Calculated properties

According to AFQMC on cohesion (against r²SCAN), orthorhombic Mg3WN4 in Pmn2_1 has an AFQMC correction to E_coh of 0.03 eV atom⁻¹.